Simulation summary

* CdZn4Se5 [R3m]: LDA unit-cell volume (hexagonal axes) 686.6 Å³, number of formula units Z 3